Computed values

## vacancy-ordered double perovskite Cs2TeI6, element: Cs
PBEsol, harmonic, at constant volume results
harmonic lattice specific heat at 298 K computed with the PBEsol functional: 222.3 J/(mol K)

## RaSn2P2 (P4_2mc, no. 105), element: Ra
PBEsol, harmonic, at constant volume results
harmonic lattice specific heat at 298 K computed with the PBEsol functional: 117.5 J/(mol K)